DFT results

Within r2SCAN, Cd2P2O7 [C2/m] is found to have a net moment of 0.00 μB/formula unit.
Within r2SCAN, tetragonal CdMg2N2 [I4/mmm] is found to have a net moment of 0.00 μB/formula unit.
monoclinic vanadium tetraphosphide [C2/m] was studied in r2SCAN, where its net moment equals 0.00 μB/formula unit.
tetragonal Nb5Sr2O9 [P4/mmm] was studied in PBE, where its net moment equals 0.00 μB/formula unit.
cubic VLiK2F6 [Fm-3m] was studied in r²SCAN+U, where its net moment equals 2.0 μB/formula unit.
Within r²SCAN+rVV10, tetragonal SnLa4Sb2 [I-42d] is found to have a net moment of 0.00 μB/formula unit.
monoclinic MnCoZn2O4 [Pc] was studied in r²SCAN+U+rVV10, where its net moment equals 0.00 μB/formula unit.
Within r²SCAN+U, orthorhombic TiAgCsF7 [Cmcm] is found to have a net moment of 0.00 μB/formula unit.
Within r²SCAN+rVV10, triclinic Bi2PN [P1] is found to have a net moment of 0.00 μB/formula unit.
Within AM05, orthorhombic Ir3Fe [Fmmm] (remark: another spin order may be lower) is found to have a net moment of 2.63 μB/formula unit.
cubic AlTi3C4 [Pm-3m] was studied in r2SCAN, where its net moment equals 0.00 μB/formula unit.
triclinic Ir6Sc17AsO36 [P1] was studied in r²SCANh, where its net moment equals 0.00 μB/formula unit.